DFT results

tantalum(V) nitride in Cmcm, orthorhombic, Cr-on-Ta substitution, site 8f at 0 0.13 0.56 by HSE -> E_ZPL (electron capture, initial charge -1) 1.22 eV, lattice relaxation energy for electron capture by the -1 charge state 0.76 eV, ⟨ħω⟩ (e⁻ capture, initial q = -1) 72 meV, lower limit of the Huang-Rhys parameter for electron capture at q = -1 10.6, classical nonradiative multiphonon (NMP) barrier for electron capture in charge state -1 0.07 eV